First-principles data

formula; space group; method; Seebeck coefficient with 10¹⁹ electrons per cm³ at 600 K by AMSET [μV/K]; rate at which polar phonons scatter electrons in the pure crystal at 600 K [per ps]; share of polar phonons in the pure crystal's scattering of electrons at 600 K [%]; conductivity with 10¹⁹ electrons per cm³ at 600 K by AMSET [S/cm]
sulvanite Cu3NbTe4; P-43m; AMSET without the carriers' screening of phonons (r2SCAN's bands fitted to HSE06's, with spin-orbit coupling); -504; 19.9; 78; 55